First-principles data

Task: estimate the DFT (r2SCAN) result for Mg5Ti in Pmma, #51.
Answer: states at the Fermi level per eV per atom of its element (Ti 3d) 0.96

Q: What does DFT (PBEsol) give for CGaV2 in P6_3/mmc, #194 (uniaxial strain ε = +1.2% along [11-20])?
A: The lowest optical phonon at the zone centre (negative if imaginary) is 99.30 cm⁻¹.

Task: estimate the r2SCAN + SOC result for AuBaFSe in Cmme, #67.
Answer: undoped Seebeck coefficient (a, 900 K) 631 μV/K, undoped Seebeck coefficient (b, 900 K) -109 μV/K and undoped Seebeck coefficient (c, 900 K) -1247 μV/K

Task: estimate the DFT (r2SCAN) result for O13P3Sb3 in P2_1/m, #11.
Answer: distance to the next valence band 0.78 eV

Q: What does DFT (r2SCAN) give for Pt6ScZn5 in Cmmm, #65?
A: The mean Bader basin volume (Sc) is 9.1 Å³, the mean Bader basin volume (Pt) is 19.0 Å³ and the mean Bader basin volume (Zn) is 10.5 Å³.

Task: estimate the DFT (r2SCAN) result for the (100) full-Heusler HfNi2Sn surface (outermost layer half a layer of Ni, subsurface HfSn).
Answer: work function 4.3 eV

Task: estimate the DFT (r2SCAN) result for La2P4Rh3Ru in P-4m2, #115.
Answer: elastic constant (C11) 274 GPa, elastic constant (C12) 113 GPa, elastic constant (C13) 107 GPa, elastic constant (C33) 251 GPa, elastic constant (C44) 91.5 GPa and elastic constant (C66) 82.6 GPa

Task: estimate the DFT (r2SCAN) result for Lu2CTe in P63/mmc.
Answer: states at Fermi level with spin-orbit coupling 0.12 per eV per atom

Q: What does r2SCAN+rVV10 give for vanadium(100) grown on NdRhO3(001)?
A: The shortest distance across is 2.05 Å and the interface dipole is -0.647 eV.

Task: estimate the DFT (r2SCAN) result for AsIn2Sb in P-4m2, #115.
Answer: volume 32 Å³ per atom

Task: estimate the DFT (r2SCAN) result for FeGe4La2 in Amm2, #38.
Answer: nearest neighbours (Fe–Ge) 2.38 Å, nearest neighbours (Ge–Ge) 2.60 Å and nearest neighbours (La–Ge) 3.15 Å

Task: estimate the r2SCAN+U+rVV10 result for Fe3O16P2 in P-1, #2.
Answer: largest spin moment within a sphere 3.77 μB

Q: What does r2SCAN + SOC give for conduction electrons in AgCuHgS4Si in I-4, #82 (remark: The undoped crystal's own electrons and holes change the coefficient by 10 μV/K or more up to 10¹⁸ per cm³ at 900 K, and the second set's often at heavier doping and lower temperature too. Those values hang on the gap, and on giving electrons and holes the same relaxation time. r2SCAN usually makes a gap too narrow. HSE06 gives these bands a gap of 1.45 eV)?
A: The highest power factor over relaxation time (300 K) is 6.0 ×10¹⁰ W/(m K² s), the highest power factor over relaxation time (600 K) is 17 ×10¹⁰ W/(m K² s) and the highest power factor over relaxation time (900 K) is 30 ×10¹⁰ W/(m K² s).

Task: estimate the AM05 result for the point defect P_N in AlCN2Ti4 in P6_3/mmc, #194 (P doping level: 25%).
Answer: density of states within about 0.4 eV of the Fermi level 0.443 states/eV per atom

Q: What does DD-r2SCANH with spin-orbit coupling give for Mg4STe3 in R3m, #160?
A: The excess of the least direct gap over the band gap by DD-r2SCANH is 0.00 eV.

Q: What does DFT (r2SCAN) give for AgInO4Pt in Imma, #74?
A: The electron density of states mass is 0.48 m_e, the effective density of conduction states at 300 K is 8.3e+18 per cm³, the distance to the next conduction band is 1.03 eV, the hole mass is 1.6 m_e, the hole density of states mass is 4.3 m_e and the effective density of valence states at 300 K is 2.2e+20 per cm³.

Task: estimate the DFT (r2SCAN) result for Sm2Co7B3 in P6/mmm.
Answer: net moment without 4f moments 5.54 μB per formula unit and magnetisation without 4f moments 0.46 T

Task: estimate the DFT (r2SCAN) result for Nb2Ta2Ti in C2/m, #12.
Answer: states at the Fermi level 1.55 per eV per atom

Q: What does DFT (r2SCAN) give for Fe4Au in I4/m?
A: The magnetisation is 2.04 T and the spin polarisation at Fermi level is -56 %.

Task: estimate the r2SCANh result for SrNi4O8 in R-3m.
Answer: calculated band gap 1.2 eV

Task: estimate the r2SCAN+rVV10 with HSE06 band edges result for LaGa2(10-11) deposited on cubic strontium zirconate (110) (remark: this method failed a lab check: a barrier's change between two metals on one substrate).
Answer: electron barrier 0.790 eV and hole barrier 4.06 eV

Q: What does DFT (r2SCAN) give for La2RuPt3Si4 in P-4m2?
A: The plasma frequency is 3.69 eV, the rms Fermi velocity is 5.41 ×10⁵ m/s, the resistivity times mean free path is 19.9 ×10⁻¹⁶ Ω m², the lowest plasma frequency is 1.58 eV, the highest plasma frequency is 4.38 eV and the resistivity times mean free path along best axis is 14.1 ×10⁻¹⁶ Ω m².

Q: What does r2SCAN+rVV10 give for BaP4Te2 in Pnma, #62?
A: The rms displacement along one axis at 298 K (Ba) is 0.119 Å, the rms displacement along one axis at 298 K (P) is 0.100 Å and the rms displacement along one axis at 298 K (Te) is 0.117 Å.

Q: What does r2SCAN+rVV10 give for C14H18CuN4O14 in P-1?
A: The site moments (Cu) is 0.70 μB.

Task: estimate the r2SCAN+rVV10 result for BiSnTe3 in P-31m, #162.
Answer: magnetic moment 0.0 μB per atom

Q: What does DFT (r2SCAN) give for Sr2Pd3PtSi4 in P-4m2 (remark: metallic, and in good metals electrons carry most of the heat)?
A: The bulk over shear modulus is 2.37, the longitudinal sound speed is 4.72 km/s, the transverse sound speed is 2.45 km/s, the mean sound speed is 2.74 km/s, the Debye temperature is 309 K and the minimum lattice thermal conductivity is 0.77 W/(m K).

Q: What does DFT (r2SCAN) give for RuPtP in F-43m?
A: The density of states within about 0.2 eV of the Fermi level is 0.328 states/eV per atom, the mean Fermi velocity is 8.850 10⁵ m/s, the Drude plasma energy (mean over directions) is 6.971 eV and the resistivity times mean free path, ρλ (mean over directions) is 9.364 10⁻¹⁶ Ω m².

Q: What does DD-RSH-CAM give for the point defect Te_Pd in BaO6PdTe in P312, #149 (remark: further charges may be stable)?
A: The transition level above valence band (+2/0) is 3.51 eV and the transition level below conduction band (+2/0) is 1.41 eV.

Task: estimate the r2SCAN+rVV10 result for BeI2O6 in C2/c, #15.
Answer: mean Bader charge (Be) 1.77 e, mean Bader charge (I) 2.73 e and mean Bader charge (O) -1.21 e

Task: estimate the DFT (r2SCAN) result for Hf_Al-S_N in 2H-aluminum nitride.
Answer: binding energy (positive if they attract) (Hf_Al(+1) + S_N(+1) → Hf_Al–S_N(+2)) -0.77 eV, binding energy (positive if they attract) (Hf_Al(0) + S_N(+1) → Hf_Al–S_N(+1)) 0.30 eV and binding energy (positive if they attract) (Hf_Al(0) + S_N(0) → Hf_Al–S_N(0)) 0.90 eV

Task: estimate the DFT (r2SCAN) result for Cd2K2O6Te in C2/m, #12.
Answer: energy above hull 0.0 meV/atom, cohesive energy 3.59 eV/atom, density 5.06 g/cm³ and formation energy with spin-orbit coupling -1.480 eV/atom

Task: estimate the DFT (r2SCAN) result for LaCr4Al8 in I4/mmm (remark: metallic, and in good metals electrons carry most of the heat).
Answer: electronic thermal conductivity by Wiedemann Franz at 300 K (PBEsol) 8.4 W/(m K), bulk over shear modulus 1.14, longitudinal sound speed 6.87 km/s, transverse sound speed 4.37 km/s, mean sound speed 4.81 km/s, Debye temperature 558 K and minimum lattice thermal conductivity 1.3 W/(m K)